Computed values

MACE-MPA-0 (machine-learned potential) run on ordered In0.75Ga0.25N in P-43m finished: unit cell volume (8 atoms) = 119.2 Å³, volume per atom = 14.90 Å³
PBE+D3(BJ) run on InB7N6P2 in Cm finished: unit cell volume = 349.7 Å³, number of atoms in the cell = 32
DFT-r2SCAN run on Ba4Bi2InGaO12 in R-3 finished: unit cell volume (hexagonal axes, 60 atoms) = 872.4 Å³
DFT-PBE run on LaNbO4 in P-4m2 finished: unit cell volume = 77.24 Å³, number of atoms in the cell = 6
DFT-PBEsol run on Ni2TlS2 in I4/mmm finished: unit cell volume (10 atoms) = 173.0 Å³
r²SCAN+rVV10 run on Cd(SH)Cl in P63mc finished: unit cell volume = 160.8 Å³, number of formula units Z = 2
BEEF-vdW run on AgSnBi in I4mm finished: unit cell volume (Z = 2) = 160.7 Å³
DFT-r2SCAN run on Hg2Zn4Se3Te3 in P3m1 finished: unit cell volume = 333.4 Å³, number of atoms in the cell = 12
DFT-PBEsol run on HfZrSbP in P-6m2 finished: unit cell volume = 162.5 Å³, number of formula units Z = 2
DFT-r2SCAN run on CaNiOs3Sb12 in R-3 finished: unit cell volume (hexagonal axes) = 1216 Å³, number of atoms in the cell = 51
DFT-r2SCAN run on Hf5ZrON4 in Cm finished: unit cell volume = 279.2 Å³, number of atoms in the cell = 22
DFT-r2SCAN run on La2ScRh4Si3 in P-4m2 finished: unit cell volume (10 atoms) = 183.2 Å³, volume per atom = 18.32 Å³